At the HSE level, KAcAu2As2 in P-3m1 shows a bandgap calculated with spin–orbit coupling (SOC) of 0.10 eV.